Simulation summary

Q: What does optPBE-vdW give for CaMg2AsSb (P3m1)?
A: The unit cell volume (Z = 1) is 131.5 Å³ and the volume per atom is 26.31 Å³.

Task: estimate the r2SCAN result for CdZnS2 (R3m).
Answer: unit cell volume (hexagonal axes) 536.9 Å³ and number of formula units Z 6

Task: estimate the AM05 result for Ca2AgBiS4 (P2/m).
Answer: unit cell volume (Z = 1) 180.1 Å³

Q: What does r2SCAN give for hexagonal terbium(III) oxide?
A: The unit cell volume (Z = 1) is 69.87 Å³.

Q: What does optB88-vdW give for V3W5 (Im-3m)?
A: The unit cell volume (16 atoms) is 239.5 Å³.

Q: What does r2SCAN+D3(BJ) give for SnPt2S2Te3Se (Cm)?
A: The unit cell volume (18 atoms) is 442.2 Å³.

Q: What does LDA give for Tl2Ti2AsPSe10 (Cm)?
A: The unit cell volume is 839.0 Å³ and the number of atoms in the cell is 32.

Task: estimate the r2SCAN+rVV10 result for Sc2CBr2 (P-3m1).
Answer: unit cell volume (Z = 1) 99.50 Å³

Q: What does rev-vdW-DF2 give for WB2Se3S (P3m1)?
A: The unit cell volume (Z = 1) is 121.9 Å³.

Q: What does PET-OMat-S (machine-learned potential) give for Zn4Se2STe (I-42m)?
A: The unit cell volume (16 atoms) is 385.1 Å³.

Task: estimate the r2SCAN+D3(BJ) result for Bi6Se4S2Te3 (Cm).
Answer: unit cell volume (30 atoms) 907.1 Å³

Task: estimate the r2SCAN result for LiGa3Al6SnAs10 (R3m).
Answer: unit cell volume (hexagonal axes) 1470 Å³ and number of atoms in the cell 63

Q: What does rev-vdW-DF2 give for Bi4S3Te3 (R3m)?
A: The unit cell volume (hexagonal axes) is 901.9 Å³ and the number of formula units Z is 3.

Task: estimate the HSE06 result for PdPbF6 (R-3) (remark: doubtful: it relaxed to a cell whose proportions differ from the given one's by over 8%).
Answer: unit cell volume (hexagonal axes, Z = 3) 438.9 Å³

Q: What does r2SCAN give for LiCrS2 (I41/amd)?
A: The unit cell volume (Z = 4) is 251.5 Å³.

Task: estimate the PBEsol result for Ga3Al3Sb2PAs3 (Cm).
Answer: unit cell volume 580.4 Å³ and number of formula units Z 2

Task: estimate the OFR2 result for SrHfIrAl (F-43m).
Answer: unit cell volume 301.3 Å³, number of atoms in the cell 16 and volume per atom 18.83 Å³

Task: estimate the LDA result for ScInPbCl6 (P312) (remark: doubtful: it relaxed to a cell whose proportions differ from the given one's by over 8%).
Answer: unit cell volume 252.9 Å³, number of atoms in the cell 9 and volume per atom 28.11 Å³

Q: What does r2SCAN give for Cd3Mn2SeTe4 (I-4m2) (remark: not the ground state)?
A: The unit cell volume (20 atoms) is 650.3 Å³.

Q: What does PET-MAD-S 1.6 (machine-learned potential) give for Cs2Lu2Bi2S (I4/mmm)?
A: The unit cell volume is 535.8 Å³, the number of formula units Z is 2 and the volume per atom is 38.27 Å³.

Task: estimate the MACE-MPA-0+D3(BJ) (machine-learned potential) result for ScInO3 (R3c).
Answer: unit cell volume (hexagonal axes, 30 atoms) 371.8 Å³

Q: What does r2SCAN give for RhZnSn (F-43m)?
A: The unit cell volume (Z = 4) is 224.4 Å³.

Task: estimate the r2SCAN+rVV10 result for GdSI (Pmmn).
Answer: unit cell volume (Z = 2) 209.3 Å³ and volume per atom 34.89 Å³

Q: What does r2SCAN give for Mn2TiSe4 (Cmmm)?
A: The unit cell volume is 304.4 Å³ and the number of formula units Z is 2.